monticellite (CaMgSiO4) (Pnma), electrons by HSE06 with spin–orbit coupling -> absolute Seebeck coefficient S(T = 900 K) at doping level N = 1e+18 cm⁻³ -537 uV/K, absolute Seebeck coefficient S(T = 900 K) at doping level N = 1e+19 cm⁻³ -340 uV/K, absolute Seebeck coefficient S(T = 900 K) at doping level N = 1e+20 cm⁻³ -158 uV/K
LaAuTeS (No. 166), holes by r²SCAN with spin–orbit coupling (remark: The undoped crystal's own electrons and holes change the coefficient by 10 μV/K or more up to 10¹⁹ per cm³ at 300 K, up to 10²⁰ at 600 K and up to 10²⁰ at 900 K, and the second set's often at heavier doping and lower temperature too. Those values, of which some even have their sign reversed, hang on the gap, and on giving electrons and holes the same relaxation time. r2SCAN can close a real gap) -> absolute Seebeck coefficient S(T = 900 K) at doping level N = 1e+18 cm⁻³ -31 uV/K, absolute Seebeck coefficient S(T = 900 K) at doping level N = 1e+19 cm⁻³ -15 uV/K, absolute Seebeck coefficient S(T = 900 K) at doping level N = 1e+20 cm⁻³ 102 uV/K, absolute Seebeck coefficient S(T = 900 K) at doping level N = 1e+21 cm⁻³ 62 uV/K